DFT results

Calculations on Ca2ZnSn3 (space group P63/mmc) with r2SCAN yield a volume of the unit cell of 331.2 Å³ and a number of formula units Z of 2.
Calculations on ScAuTi2O6 (space group I-42m) with PBE yield a unit cell volume of 222.5 Å³ and a number of formula units Z of 2.
With HSE06+D3(BJ), we obtain for Y3H3I2ClBr3 (space group Cm) a conventional cell volume (Z = 2) of 537.2 Å³ and a volume per atom of 22.38 Å³.
With PBEsol, we obtain for KBrCl2 (space group P63/mmc) a volume of the unit cell (8 atoms) of 317.0 Å³.
Calculations on Zr3Ga2 (space group P4/mbm) with PBEsol yield a unit cell volume of 193.7 Å³ and a number of formula units Z of 2.
With r2SCAN, we obtain for LuSc2Hf6 (space group P63/mmc) a cell volume V of 421.9 Å³ and a number of formula units Z of 2.
With PBE, we obtain for cubic SrNbO3 a conventional cell volume of 67.07 Å³ and a number of atoms in the cell of 5.
Calculations on CeMnCuGe2 (space group I-4m2) with MS-PBEl yield a unit cell volume of 178.3 Å³ and a number of atoms in the cell of 10.
With rev-vdW-DF2, we obtain for Ca2MoO5 (space group I4mm) a cell volume of 267.7 Å³ and a number of formula units Z of 2.
With PBE, we obtain for SrSnHf2O6 (space group P4/mmm) a conventional cell volume (10 atoms) of 141.7 Å³ and a volume per atom of 14.17 Å³.
With r2SCAN, we obtain for Zr2CuZn3 (space group Pmm2) a unit-cell volume of 99.78 Å³, a number of atoms in the cell of 6 and a volume per atom of 16.63 Å³.
With r2SCAN, we obtain for Ca(SCN)2 (space group P-421m) a conventional cell volume (Z = 2) of 254.1 Å³.
Calculations on NaMn2O4 (space group Pm) with r²SCAN+U yield a volume of the unit cell of 139.4 Å³, a number of formula units Z of 2 and a volume per atom of 9.960 Å³.
With rVV10, we obtain for PbSnSe2Te (space group R3m) a volume of the unit cell (hexagonal axes, Z = 3) of 454.3 Å³.
With r2SCAN, we obtain for Sc6In5Ga (space group Cmmm) a unit cell volume of 520.6 Å³ and a number of formula units Z of 2.
With HSE06, we obtain for antiperovskite Mn3PtN (space group Pm-3m) (remark: not the ground state) a unit cell volume (5 atoms) of 65.93 Å³.